First-principles data

At the optPBE-vdW level, MnCN2 (P-6m2) shows a cell volume of 92.54 Å³, a number of atoms in the cell of 8 and a volume per atom of 11.57 Å³.

According to r2SCAN+rVV10, monoclinic TbErCl6 (#5) has a cell volume of 473.8 Å³, a number of atoms in the cell of 16 and a volume per atom of 29.61 Å³.